Computed values

YBaLiS₃ [Cmcm, No. 63] was studied in r2SCAN, where its Pugh's ratio B/G equals 1.80, its speed of sound (longitudinal) equals 4.88 km/s, its transverse sound velocity equals 2.76 km/s, its average acoustic velocity equals 3.07 km/s, its Debye temperature T_D equals 318 K and its κ_L,min equals 0.70 W m-1 K-1.
Bi₄ZnY₂ [P4̄m2, No. 115] was studied in r2SCAN+rVV10 (remark: metallic, and in good metals electrons carry most of the heat), where its Pugh's ratio B/G equals 2.01, its speed of sound (longitudinal) equals 3.32 km/s, its transverse sound velocity equals 1.81 km/s, its average acoustic velocity equals 2.02 km/s, its Debye temperature T_D equals 198 K and its κ_L,min equals 0.42 W m-1 K-1.
Sn₂BaF₆ [C2/c, No. 15] was studied in r2SCAN, where its Pugh's ratio B/G equals 2.31, its speed of sound (longitudinal) equals 2.87 km/s, its transverse sound velocity equals 1.50 km/s, its average acoustic velocity equals 1.68 km/s, its Debye temperature T_D equals 190 K and its κ_L,min equals 0.47 W m-1 K-1.
Ba2AuAl7 [P4mm] was studied in r2SCAN (remark: metallic, and in good metals electrons carry most of the heat), where its Pugh's ratio B/G equals 1.67, its speed of sound (longitudinal) equals 4.80 km/s, its transverse sound velocity equals 2.77 km/s, its average acoustic velocity equals 3.07 km/s, its Debye temperature T_D equals 321 K and its κ_L,min equals 0.71 W m-1 K-1.